Computed values

We ran r²SCAN on AgCrSnS4 in Imma and found that its Cr–S nearest-neighbor distance is 2.44 angstrom, its Ag–S nearest-neighbor distance is 2.46 angstrom and its Sn–S nearest-neighbor distance is 2.55 angstrom. We ran r²SCAN on Sn$_2$PdMg$_4$ in #65 and found that its formation energy is -0.25 eV/atom. When Ga$_3$Ca$_3$Si in #12 is calculated with r²SCAN, the principal component of the electric field gradient at the silicon site is 1.25 ×10²¹ V/m² and the EFG asymmetry parameter η at the Si site is 0.75. When holes in tetragonal β-Bi$_2$O$_3$ is calculated with r2SCAN + SOC (remark: The holes are so heavy that they may hop rather than move in bands, which the calculation assumes), the thermopower S with 1e+18 carriers/cm³ at 600 K is 823 μV K⁻¹, the thermopower S with 1e+19 carriers/cm³ at 600 K is 625 μV K⁻¹, the thermopower S with 1e+20 carriers/cm³ at 600 K is 427 μV K⁻¹ and the thermopower S with 1e+21 carriers/cm³ at 600 K is 231 μV K⁻¹. When In$_2$TeSe$_2$ in #12 is calculated with r2SCAN + SOC (remark: The undoped crystal's own electrons and holes change the coefficient by 10 μV/K or more up to 10¹⁸ per cm³ at 600 K and up to 10¹⁹ at 900 K, and the second set's often at heavier doping and lower temperature too. Those values, of which some even have their sign reversed, hang on the gap, and on giving electrons and holes the same relaxation time. r2SCAN usually makes a gap too narrow. HSE06 gives these bands a gap of 0.91 eV), the intrinsic conductivity per unit relaxation time (σ/τ) at T = 600 K is 0.013 ×10¹⁸ per Ω m s and the intrinsic conductivity per unit relaxation time (σ/τ) at T = 900 K is 0.19 ×10¹⁸ per Ω m s. When Al$_3$La$_9$N$_2$ in #164 is calculated with r²SCAN, the V/N is 28.0 A^3/atom. When R-3 ZnGeO3(0001) on P42/nmc ZrO2(001) is calculated with r2SCAN+rVV10 with HSE06 band edges, the valence band lineup (ZnGeO$_3$ measured from ZrO$_2$) is 1.13 eV and the conduction band lineup (ZnGeO$_3$ measured from ZrO$_2$) is -0.100 eV. When Ga$_3$IrSr$_2$ in #194 is calculated with r²SCAN, the iridium 5d occupation number per atom is 8.2, the Ir 5d-band center vs. E$_F$ (occupied states) is -2.37 eV, the gallium 4s occupation number per atom is 1.3, the Ga 4s-band center vs. E$_F$ (occupied states) is -6.16 eV, the gallium 4p occupation number per atom is 2.5 and the Ga 4p-band center vs. E$_F$ (occupied states) is -2.58 eV. When orthorhombic V$_2$B$_3$ (010) deposited on orthorhombic Ba$_2$ZnAs$_2$ (010) is calculated with r2SCAN+rVV10 (remark: this method failed a lab check: work of separation), the interfacial work of separation is 1.38 J/m^2. We ran r2SCAN+rVV10 on ZrIn$_2$Br$_6$ in #164 and found that its harmonic mean of the directional hole effective masses is 0.882 m_e. We ran r²SCAN on Pt$_6$Co$_2$Fe in #69 and found that its net spin moment is 1.03 μ_B/atom. We ran r²SCAN on AuCsS$_2$ in #127 and found that its calculated bandgap energy is 1.26 eV. We ran r²SCAN on the (10-11) surface of CaCu5-type SrCu5 in P6/mmm (ending in Cu over Cu and Cu and, on the other side, ending in SrCu2 over Cu) and found that its mean E$_{surf}$ is 1.23 J/m^2 and its isotropic part of the mean tensile surface stress is 1.3 N/m. When CoCuYBaO$_5$ in #99 is calculated with r2SCAN+U, the square root of the per-axis mean-square displacement (MSD) of Ba at 298 K is 0.084 angstrom, the square root of the per-axis mean-square displacement (MSD) of Y at 298 K is 0.070 angstrom, the square root of the per-axis mean-square displacement (MSD) of Cu at 298 K is 0.070 angstrom, the square root of the per-axis mean-square displacement (MSD) of Co at 298 K is 0.065 angstrom and the square root of the per-axis mean-square displacement (MSD) of O at 298 K is 0.085 angstrom. When Ba8As5I in I-4 is calculated with r2SCAN + SOC, the valence-band spin splitting Δ$_v$ is 6 meV, the coefficient α of the SOC-induced valence-band spin splitting is 0.17 eV Å and the conduction-electron spin splitting is 0.00 meV. When electrons in Pb$_2$K$_2$O$_3$ in #199 is calculated with HSE06 + SOC, the thermopower S with 1e+18 carriers/cm³ at 600 K is -512 μV K⁻¹, the thermopower S with 1e+19 carriers/cm³ at 600 K is -316 μV K⁻¹, the thermopower S with 1e+20 carriers/cm³ at 600 K is -146 μV K⁻¹ and the thermopower S with 1e+21 carriers/cm³ at 600 K is -50 μV K⁻¹. When YOF in #62 (absolute temperature 600 K) is calculated with r²SCAN, the frequency at which the normalised accumulated lattice thermal conductivity reaches 50% is 98 cm⁻¹ and the frequency at which the normalised accumulated lattice thermal conductivity reaches 90% is 412 cm⁻¹. When CuNiF6 in R-3 is calculated with r2SCAN+U, the in-plane electron effective mass m*$_{ab}$ is 22 m_e and the electron effective mass along c is 22 m_e. When PdBaAs in #109 is calculated with r2SCAN+rVV10, the principal component of the electric field gradient at the barium site is -4.36 ×10²¹ V/m², the EFG asymmetry parameter η at the Ba site is 0.24, the absolute value of the nuclear quadrupole coupling constant of barium is 24.9 MHz, the max. NQR freq. (Ba) is 12.6 MHz, the principal component of the electric field gradient at the arsenic site is -8.64 ×10²¹ V/m² and the EFG asymmetry parameter η at the As site is 0.40. When RhMgB in #180 is calculated with r²SCAN, the CIELAB lightness L* is 76, the a* coordinate in CIELAB color space is -2, the b* value is 4 and the CIELAB chroma C* is 4. We ran r2SCAN+U on Pu$_4$KCl$_{12}$ in #204 and found that its magnetic moment at the Pu site is 4.93 μB. We ran r²SCAN on Al$_2$Th$_2$C$_3$ in #58 and found that its formation energy is -0.46 eV/atom. We ran r²SCAN on Mo$_2$ZnCuO$_8$ in #1 and found that its stiffness coefficient c$_{24}$ is 10.4 GPa, its stiffness coefficient c$_{25}$ is 0.3 GPa, its stiffness coefficient c$_{26}$ is 2.7 GPa, its stiffness coefficient c$_{34}$ is 18.3 GPa, its stiffness coefficient c$_{35}$ is 2.2 GPa and its stiffness coefficient c$_{36}$ is 3.9 GPa. When pyrite-type SnO$_2$ in #205 (absolute temperature 300 K) is calculated with r²SCAN, the frequency at which the normalised accumulated lattice thermal conductivity reaches 50% is 89 cm⁻¹ and the frequency at which the normalised accumulated lattice thermal conductivity reaches 90% is 216 cm⁻¹.